Crystal & Space group & Case & Theory & Remark & Result \\
\hline
Ca2Pd3Ge & R-3m & Ge 3d core level, reference: germanium, in space group 227 & r2SCAN meta-GGA & - & core-level binding energy referenced to the Fermi level 28.96 eV; chemical shift of the core level -0.40 eV; initial-state component of the XPS chemical shift -0.09 eV; core-level shift due to final-state effects -0.31 eV \\
Ag3Sb on 6H-SiC(000-1) & - & - & r2SCAN meta-GGA & - & interface energy 1.83 J/m2 \\
ScZnGaGe & Pmmm & - & r2SCAN meta-GGA & - & imaginary part of the interband dielectric function at 3 eV 14; imaginary part of the interband dielectric function at 5 eV 10 \\
ZrS$_{2}$(0001) (P$\bar{3}$m1) on top of MgPSe$_{3}$(0001) (R$\bar{3}$) & - & - & r²SCAN+rVV10 with HSE06 band edges & - & valence band offset E$_{v}$(ZrS$_{2}$) − E$_{v}$(MgPSe$_{3}$) -0.164 eV; conduction band offset E$_{c}$(ZrS$_{2}$) − E$_{c}$(MgPSe$_{3}$) -1.50 eV \\
Ag$_{3}$Sn$_{2}$GeTe$_{6}$ & C2/m, No. 12 & - & r²SCAN+rVV10 & - & DOS(E$_{F}$) 0.24 per eV per atom \\
Cs$_{8}$CmO$_{6}$ & P$\bar{1}$, No. 2 & - & r²SCAN+rVV10 & - & in-plane effective mass of holes 25 m0; DOS effective mass m*$_{DOS}$ (holes) 12 m0; VB effective density of states at 300 K 1e+21 cm^-3; separation of the two highest valence bands in the VBM spin channel 0.05 eV; ΔE to VB top of opposite spin 0.71 eV \\
CaPt2ZnSi & P4/nmm & - & r2SCAN meta-GGA & - & formation enthalpy -0.95 eV per atom \\
CuAsO$_{3}$ & R$\bar{3}$, No. 148 & - & r2SCAN meta-GGA & - & imaginary part of the interband dielectric function at 0.5 eV 6.3; imaginary part of the interband dielectric function at 0.75 eV 4.1; imaginary part of the interband dielectric function at 1 eV 3.2; imaginary part of the interband dielectric function at 1.25 eV 2.9; imaginary part of the interband dielectric function at 1.5 eV 3.0; imaginary part of the interband dielectric function at 2 eV 2.7 \\
PrGdV$_{2}$O$_{8}$ & I$\bar{4}$m2, No. 119 & - & r2SCAN meta-GGA & 4f levels left out & energy above the convex hull 6 meV/atom; crystal density 5.11 g/cm3; net magnetic moment excluding Pr 4f moments 7 μB per formula unit \\
SbScF6 & R-3 & - & PET-MAD-S 1.6+D3(BJ) (machine-learned potential) & doubtful: it relaxed to a cell whose proportions differ from the given one's by over 8% & min. optical phonon freq. at Γ (imag. as negative) 75.44 1/cm \\
SrCuScS$_{3}$ & Cmcm, No. 63 & vacancy on the S sublattice, 8f site, fractional coordinates 0, 0.37, 0.56 & DD-RSH-CAM & further charges may be stable & transition level ε(2+/+) measured from the VBM 1.33 eV; transition level ε(2+/+) measured down from the CBM 1.06 eV; transition level ε(+/0) measured from the VBM 1.65 eV; transition level ε(+/0) measured down from the CBM 0.75 eV \\
Cu$_{3}$Ag$_{4}$ & I4/mmm, No. 139 & - & r2SCAN meta-GGA & - & real part of the relative permittivity at 633 nm -13; imaginary part of the dielectric function at 633 nm 3.0 \\
CaAu$_{4}$ZnIn$_{2}$ & R$\bar{3}$m, No. 166 & - & r2SCAN meta-GGA & - & ρλ product along the least favorable axis 20.9 ×10⁻¹⁶ Ω m² \\
Li4PdPtH4 & P4/mmm & - & r2SCAN meta-GGA & - & mean atomic volume 9.8 Å3/atom \\
Na3Cd3OsO8 & R-3m & - & r2SCAN meta-GGA & - & minimum Os–O interatomic distance 1.90 Å; minimum Cd–O interatomic distance 2.20 Å; minimum Na–O interatomic distance 2.37 Å \\
BaNiO3-type BaTiS$_{3}$ & - & free carriers (electrons) & r²SCAN with spin–orbit coupling & The undoped crystal's own electrons and holes change the coefficient by 10 μV/K or more up to 10²⁰ per cm³ at 300 K, up to 10²⁰ at 600 K and up to 10²⁰ at 900 K, and the second set's often at heavier doping and lower temperature too. Those values hang on the overlap, and on giving electrons and holes the same relaxation time. r2SCAN can close a real gap. HSE06 gives these bands a gap of 0.17 eV & thermopower S with 1e+18 carriers/cm³ at 900 K -2 μV K⁻¹; thermopower S with 1e+19 carriers/cm³ at 900 K -6 μV K⁻¹; thermopower S with 1e+20 carriers/cm³ at 900 K -40 μV K⁻¹; thermopower S with 1e+21 carriers/cm³ at 900 K -76 μV K⁻¹ \\